{"formula": "P-4m2 InGaAs2(100) [zincblende (110)] on F-43m ZnSe(110)", "xc": "r2SCAN+rVV10", "W_sep [J m⁻²]": 1.26, "d_min across the interface [angstrom]": 2.41, "interface dipole Δ [eV]": -0.26}
{"formula": "F-43m BN (110)/P63/mmc MoTe2 (0001), fit 2", "xc": "r2SCAN+rVV10", "W_sep [J m⁻²]": 0.322, "minimum atom–atom distance between film and substrate [angstrom]": 3.44, "interface dipole Δ [eV]": -0.0615}
{"formula": "P63/mmc C(0001) on Pnma Sr2Si(001)", "xc": "r2SCAN+rVV10", "remark": "this method failed a lab check: work of separation", "W_sep [J m⁻²]": 0.58}
{"formula": "I222 Ag2BaSnSe4 (001)/R-3c Ga2O3 (01-12)", "xc": "r2SCAN+rVV10", "W_sep [J m⁻²]": 0.84, "minimum atom–atom distance between film and substrate [angstrom]": 2.19, "interface dipole Δ [eV]": 0.42}
{"formula": "Mo-terminated MoC (0001)–Ag (111) interface", "xc": "r2SCAN+rVV10", "W_sep [J m⁻²]": 2.77, "work of adhesion (capped at twice the metal surface energy) [J m⁻²]": 2.48, "contact angle θ [degrees]": 0, "interfacial spacing d [angstrom]": 2.51}
{"formula": "Fd-3m LaRu2 (100)/Fm-3m SrO (100)", "xc": "r2SCAN+rVV10", "remark": "this method failed a lab check: work of separation", "W_sep [J m⁻²]": 1.74}
{"formula": "P213 RhSi (100)/P43212 ZnP2 (001)", "xc": "r2SCAN+rVV10", "remark": "this method failed a lab check: work of separation", "W_sep [J m⁻²]": 1.35}
{"formula": "stack of two CrCuP2Se6 monolayers", "xc": "r2SCAN+rVV10", "remark": "this method failed a lab check: work of separation", "work of separation W_sep [J m⁻²]": 0.27}
{"formula": "R-3m KNdTe2(10-11) on P63mc CdSe(10-10)", "xc": "r2SCAN+rVV10", "W_sep [J m⁻²]": 0.38, "minimum atom–atom distance between film and substrate [angstrom]": 2.84, "interface dipole Δ [eV]": -1.16}
{"formula": "P63/mmc Hf (0001)/I23 Bi12SiO20 (110)", "xc": "r2SCAN+rVV10", "remark": "this method failed a lab check: work of separation", "W_sep [J m⁻²]": 4.29}
{"formula": "I4/mmm TiH2 (101)/P-421m AgYTe2 (101)", "xc": "r2SCAN+rVV10", "remark": "this method failed a lab check: work of separation", "W_sep [J m⁻²]": 0.876}
{"formula": "Pnma ScAlO3(100) on F-43m CdS(110)", "xc": "r2SCAN+rVV10", "W_sep [J m⁻²]": 0.661, "minimum atom–atom distance between film and substrate [angstrom]": 2.18, "interface dipole Δ [eV]": -0.620}
{"formula": "R3m CsGeI3 (11-20)/Cmc21 BaZnF4 (010)", "xc": "r2SCAN+rVV10", "W_sep [J m⁻²]": 0.21, "minimum atom–atom distance between film and substrate [angstrom]": 3.28, "interface dipole Δ [eV]": -0.09}
{"formula": "Pmc21 AlInN2(100) [wurtzite (11-20)] on P21/c ZnAs2(100)", "xc": "r2SCAN+rVV10", "W_sep [J m⁻²]": 1.27, "minimum atom–atom distance between film and substrate [angstrom]": 1.97, "interface dipole Δ [eV]": -0.66}
{"formula": "P-6m2 MoC (10-10)/P63/mmc CuAlO2 (10-10)", "xc": "r2SCAN+rVV10", "remark": "this method failed a lab check: work of separation", "W_sep [J m⁻²]": 1.00}
{"formula": "Fm-3m Na2Te (111)/P42/mnm GeO2 (101)", "xc": "r2SCAN+rVV10", "W_sep [J m⁻²]": 0.632, "minimum atom–atom distance between film and substrate [angstrom]": 2.23}
{"formula": "P-3m1 Ba5Ta4O15 (0001)/P63mc GaN (11-20)", "xc": "r2SCAN+rVV10", "W_sep [J m⁻²]": 0.717, "minimum atom–atom distance between film and substrate [angstrom]": 2.04, "interface dipole Δ [eV]": -2.69}
{"formula": "corundum-type In2O3 (0001)–Pt (001) interface", "xc": "r2SCAN+rVV10", "remark": "this method failed a lab check: a work of adhesion's change between two substrates", "W_sep [J m⁻²]": 1.86, "work of adhesion (capped at twice the metal surface energy) [J m⁻²]": 1.86, "contact angle θ [degrees]": 105}
{"formula": "WC-terminated W2C (110)–Pt (111) interface", "xc": "r2SCAN+rVV10", "remark": "this method failed its lab check", "W_sep [J m⁻²]": 4.65, "work of adhesion (capped at twice the metal surface energy) [J m⁻²]": 4.20, "contact angle θ [degrees]": 0}
{"formula": "I-4 Ti3Ge (100)/P63/m Nb3Se4 (10-10)", "xc": "r2SCAN+rVV10", "W_sep [J m⁻²]": 2.35, "minimum atom–atom distance between film and substrate [angstrom]": 2.41, "contact potential difference (CPD) [eV]": 0.28}
{"formula": "R-3m KLaO2 (0001)/P63/mmc MoS2 (0001)", "xc": "r2SCAN+rVV10", "W_sep [J m⁻²]": 0.31, "minimum atom–atom distance between film and substrate [angstrom]": 3.18, "interface dipole Δ [eV]": -2.78}
{"formula": "Al-terminated Ti3AlC2 (0001)–Nb (110) interface", "xc": "r2SCAN+rVV10", "W_sep [J m⁻²]": 3.89, "work of adhesion (capped at twice the metal surface energy) [J m⁻²]": 3.89, "contact angle θ [degrees]": 55, "interfacial spacing d [angstrom]": 2.27}
{"formula": "Ia-3 In2O3 (100)/P43212 ZnP2 (001)", "xc": "r2SCAN+rVV10", "W_sep [J m⁻²]": 1.06, "minimum atom–atom distance between film and substrate [angstrom]": 1.55, "interface dipole Δ [eV]": 1.29}
{"formula": "Pn-3m Ag2O (110)/Fm-3m K2PdCl6 (110)", "xc": "r2SCAN+rVV10", "W_sep [J m⁻²]": 0.57, "minimum atom–atom distance between film and substrate [angstrom]": 2.33, "interface dipole Δ [eV]": -1.63}